formula  symmetry  case  theory  remark  result  experiment
film of Fm-3m NbN(100) on P6$_{3}$/mmc BN(0001)  -  -  r2SCAN+rVV10 with HSE06 band edges  this method failed a lab check: a barrier's change between two metals on one substrate  n-type Schottky barrier height 1.20 eV; p-type Schottky barrier height 4.32 eV  -
BiInS$_{3}$  No. 62  $\mathrm{Sn_{In}}$, in the growth environment that most promotes this defect  r2SCAN+rVV10 with HSE06 band edges  -  E$_{f}$(q = +1, E$_{F}$ = E$_{VBM}$) -1.44 eV; E$_{f}$(q = -1, E$_{F}$ = E$_{VBM}$) 2.50 eV  -
Ta0.25W0.75  Im-3m  random alloy  r²SCAN  -  mixing enthalpy -78.9 meV atom⁻¹; solid-solution interaction parameter W -0.421 eV per shared site; theoretical density 18.62 g/cc; departure of the cell volume from Vegard's law (positive if larger) -0.6 %  -
Rb2Li14Pb3O14  Immm  Li on Rb's site, in the growth that favours it most  r2SCAN with HSE06 band edges  -  E$_{f}$(q = 0, E$_{F}$ = E$_{VBM}$) 0.72 eV  -
Ca$_{3}$LaSn$_{12}$  No. 123  Sn-119 Mossbauer data  r²SCAN  -  mean isomer shift δ with respect to CaSnO$_{3}$ or SnO$_{2}$ 2.56 mm/s  -
CdAs$_{2}$  No. 14  (001) surface, 8.2 Å thick layer  LDA  -  conduction band minimum below the vacuum level 4.27 eV  -
Ca$_{3}$GaAs$_{3}$  No. 62  -  HSE06  -  computed band-gap energy 1.03 eV  -
BaPt$_{4}$Ge$_{4}$  No. 87  -  r²SCAN  -  electronic density of states at the Fermi level N(E$_{F}$) 0.29 per eV per atom  -
BaPb$_{3}$F$_{8}$  No. 221  -  r²SCAN  -  volume 17.9 A^3/atom  -
TeAsCl  P63mc  -  LDA+SOC  -  computed direct gap E$_{g}$,dir 1.004 eV  -
tetragonal CaTiO$_{3}$ perovskite  -  -  CAM-B3LYP  -  computed band-gap energy 6.88 eV  CaTiO3 (perovskite): band gap 3.5 eV (approximate value)
ZnTiO$_{3}$  No. 167  p-type carriers  r2SCAN + spin-orbit coupling  -  thermoelectric power at 300 K and a carrier density of 1e+18 cm⁻³ 672 μV K⁻¹; thermoelectric power at 300 K and a carrier density of 1e+19 cm⁻³ 475 μV K⁻¹; thermoelectric power at 300 K and a carrier density of 1e+20 cm⁻³ 282 μV K⁻¹; thermoelectric power at 300 K and a carrier density of 1e+21 cm⁻³ 132 μV K⁻¹  -
Cs$_{2}$Ce$_{2}$HfSe$_{6}$  No. 12  -  r2SCAN+rVV10  -  selenium 4p occupation number per atom 4.7; centroid of the occupied Se 4p PDOS (E$_{VBM}$ = 0) -2.85 eV  -
In2Ga3P2As3  Imm2  +2% biaxial strain in the (001) plane, other dimensions held  HSE06  -  lowest Γ-point phonon frequency excluding acoustic modes (imaginary reported as negative) 53.79 cm^-1  -
MgGa$_{3}$  No. 25  -  r²SCAN  -  volume-normalized absorption cross section of a small nanosphere in water (400–700 nm) 3.6 μm²/μm³; volume-normalized absorption cross section of a small nanosphere in water (700–1350 nm) 0.90 μm²/μm³  -
ScHf$_{3}$Zr$_{2}$  No. 189  -  r²SCAN  -  plasma frequency 3.19 eV; square root of the mean-square Fermi velocity 3.82 ×10⁵ m/s; figure of merit ρ$_{0λ}$ 20.2 ×10⁻¹⁶ Ω m²; ω$_{p}$,min 2.86 eV; max. plasma freq. 3.34 eV; product of resistivity and electron mean free path along the most favourable axis 19.3 ×10⁻¹⁶ Ω m²  -